First-principles data

* chalcopyrite LiAlTe₂: Boltzmann equation in r2SCAN share of the lattice thermal conductivity that is tunnelling between modes at 300 K by the Boltzmann equation in r2SCAN 1.32 %, ratio of the best direction's lattice thermal conductivity to the worst's at 300 K by the Boltzmann equation in r2SCAN 1.34, lattice thermal conductivity in r2SCAN at 300 K in the worst direction 6.39 W/(m K), mean width of the phonons, as a share of their frequency, at 300 K by the Boltzmann equation in r2SCAN 1.13 %, mean lattice thermal conductivity at 300 K by the Boltzmann equation in r2SCAN 7.12 W/(m K)
* Fe₂Rh₅ZnB₂ (iron rhodium zinc boride) [P4/mbm]: r²SCAN field gradient Vzz (Fe) 3.82 ×10²¹ V/m², field gradient's asymmetry (Fe) 0.92, field gradient Vzz (Zn) -0.06 ×10²¹ V/m², field gradient's asymmetry (Zn) 0.00, quadrupole coupling size (Zn) 0.189 MHz, highest NQR line (Zn) 0.057 MHz
* MnRh6Sn [P4/mmm]: r²SCAN bulk modulus 223 GPa
* SrPdH4 [Immm]: r²SCAN volume 12.3 Å³ per atom
* Rh4IrAl5 [P4/mmm]: r²SCAN resistivity times mean free path along worst axis 23.4 ×10⁻¹⁶ Ω m²
* Ba₃Sc₂O₇ (barium scandium oxide) [I4/mmm]: r²SCAN electrons per atom (filled shells, Ba 5p) 5.9, band centre from the Fermi level (filled shells, Ba 5p) -10.46 eV, electrons per atom (filled shells, Sc 3d) 1.3, band centre from the Fermi level (filled shells, Sc 3d) -2.06 eV, electrons per atom (filled shells, O 2p) 5.1, band centre from the Fermi level (filled shells, O 2p) -1.42 eV
* Mg-Ag-In compound MgAgIn₂ [I4/mmm]: r²SCAN colour CIELAB (L*) 94, colour CIELAB (a*) 0.00, colour CIELAB (b*) 0.00, colour CIELAB (C*) 0.00
* PdCrGeO₆ [P4₂nm]: r²SCAN electron effective mass 13.00 electron masses
* LaSnOS₂ [P4/nmm]: r²SCAN unscreened plasma energy of free electrons 3.28 eV, least unscreened plasma energy over polarisations 0.21 eV, lowest plasmon 1.27 eV, interband onset 1.19 eV, width of clear window above plasmon 0.00 eV, sunlight absorbed by an opaque piece 67 %
* Mn₃WO₆ (manganese tungsten oxide) [R3̄], (022̄1) surface plane, O termination above W, from the bulk band edges: r2SCAN+U surface ionization energy 5.21 eV
* Cu₂CdSiS₄ [Pmn2₁], Cu 2p3/2 XPS peak: HSE binding energy from the valence band top 929.43 eV
* chalcostibite CuSbS₂ [Pnma], at T = 300 K: r2SCAN+rVV10 median free path (heat carriers) 72 nm, median speed (heat carriers) 2.1 km/s, median lifetime (heat carriers) 33 ps
* AcNiSbH [P3m1]: r²SCAN resistivity times mean free path along worst axis 20.1 ×10⁻¹⁶ Ω m²
* Pt2GeO6 [C2/m], electrons: r2SCAN + spin-orbit coupling Seebeck coefficient at 900 K (doping 1e+18 per cm³) -690 μV/K, Seebeck coefficient at 900 K (doping 1e+19 per cm³) -492 μV/K, Seebeck coefficient at 900 K (doping 1e+20 per cm³) -301 μV/K, Seebeck coefficient at 900 K (doping 1e+21 per cm³) -152 μV/K
* AlB2-type YSi₂(101̄0)/tetragonal Cs₂HgO₂(001) stack: r2SCAN+rVV10 (remark: this method failed a lab check: work of separation) work of separation 0.26 J/m²
* La₂NI₃ [C2/m]: r2SCAN+rVV10 shifted to the HSE06 gap refractive index at long wavelengths 2.26, electronic permittivity 5.10, refractive index at 589 nm 2.39, birefringence at long wavelengths 0.075, birefringence at 589 nm 0.079, onset of direct absorption at 1 per μm 2.49 eV
* Sr2TaNbO6 [Fm-3m]: GGA-PBEsol refractive index at 193 nm 2.149
* Cu₃CrS₄ (copper chromium sulfide) [I4̄2m]: r²SCAN field gradient Vzz (Cr) -0.13 ×10²¹ V/m², field gradient's asymmetry (Cr) 0.00, quadrupole coupling size (Cr) 0.460 MHz, highest NQR line (Cr) 0.230 MHz, field gradient Vzz (S) 0.68 ×10²¹ V/m², field gradient's asymmetry (S) 0.25
* Cs3RhBr6 [C2/m]: r2SCAN+rVV10 nearest neighbours (Rh–Br) 2.49 Å, nearest neighbours (Cs–Br) 3.39 Å
* As₂Se₂S [R3m], holes in the valence band: r2SCAN + spin-orbit coupling (remark: The undoped crystal's own electrons and holes change the coefficient by 10 μV/K or more up to 10¹⁸ per cm³ at 600 K and up to 10¹⁹ at 900 K, and the second set's often at heavier doping and lower temperature too. Those values hang on the gap, and on giving electrons and holes the same relaxation time. r2SCAN usually makes a gap too narrow. HSE06 gives these bands a gap of 0.97 eV) highest power factor over relaxation time (300 K) 28 ×10¹⁰ W/(m K² s), highest power factor over relaxation time (600 K) 61 ×10¹⁰ W/(m K² s), highest power factor over relaxation time (900 K) 87 ×10¹⁰ W/(m K² s)
* Ca₂Cu₃Si (calcium copper silicide) [Cm]: r²SCAN permittivity at 633 nm (ε1) -2.5, permittivity at 633 nm (ε2) 19
* Ba2LaCu5S6 [C2/m]: r²SCAN field gradient Vzz (Ba) -1.65 ×10²¹ V/m², field gradient's asymmetry (Ba) 0.36, quadrupole coupling size (Ba) 9.41 MHz, highest NQR line (Ba) 4.81 MHz, field gradient Vzz (La) 3.28 ×10²¹ V/m², field gradient's asymmetry (La) 0.10
* AsOF [P21]: r2SCAN+rVV10 and r2SCAN strongest Raman line 501 cm-1, strongest Raman line percent of area 32, strongest Raman line efficiency 140 ×10⁻⁹ per cm per sr, total Raman efficiency 440 ×10⁻⁹ per cm per sr, mean electronic permittivity 2.88
* Ti₂Si₃ (titanium silicide) [P6₃/mmc], V_Ti (q = 0) center, cell size N_atoms = 40: HSE density of states within about 0.4 eV of the Fermi level 0.372 states/eV per atom
* Mg4TiIn5 [P4/mmm]: r²SCAN plasma frequency 5.19 eV, rms Fermi velocity 7.17 ×10⁵ m/s, resistivity times mean free path 14.8 ×10⁻¹⁶ Ω m², lowest plasma frequency 3.51 eV, highest plasma frequency 5.85 eV, resistivity times mean free path along best axis 12.3 ×10⁻¹⁶ Ω m²
* Sr₃Ca₃Sn₂O (strontium calcium tin oxide) [P3m1], 1/1 SL: GGA-PBEsol (remark: doubtful: the average over energy may be far from the value at the Fermi level itself, and can even change the other way) density of states within about 0.4 eV of the Fermi level 0.321 states/eV per atom
* FeNbGe₂ (iron niobium germanide) [Pmmn], ↑↑↓↓: rev-vdW-DF2 magnetic moment 0.00 μB per atom
* Y-Mn-Al compound Y₂MnAl₃ [R3̄m], double counting: fixed, bands: pbesol, kelvin: 600: PBEsol+DMFT at 600 K with a fixed double counting magnetic ions' share of the states at the poorer edge of the gap by DMFT, taken as 0 if there is no gap or a wide band sets it 0.00 %, mean lasting moment of the Mn atoms by DMFT 3.24 μB
* BaAg₂O₂ (barium silver oxide) [I4₁/amd]: MACE-MPA-0 (machine-learned potential) volume 19.7 Å³ per atom
* CaPd₄Ge₂ (calcium palladium germanide) [P4₂/mnm], (201) surface plane: r²SCAN work function 4.08 eV
* CdGe2O2N2 [R-3m]: HSE06+D3 calculated band gap 2.99 eV
* Ag₂ZrTeO₆ [R3̄], holes in the valence band: HSE06 + spin-orbit coupling Seebeck coefficient at 600 K (doping 1e+18 per cm³) 826 μV/K, Seebeck coefficient at 600 K (doping 1e+19 per cm³) 628 μV/K, Seebeck coefficient at 600 K (doping 1e+20 per cm³) 430 μV/K, Seebeck coefficient at 600 K (doping 1e+21 per cm³) 236 μV/K